DFT results

1. Mg8Hg7Zn16GeS32 [P-42m]: r2SCANh cell volume V (64 atoms) 1395 Å³
2. Sn3S2Se4 [Cm]: PET-OMat-S+D3(BJ) (machine-learned potential) cell volume V (18 atoms) 446.2 Å³, volume per atom 24.79 Å³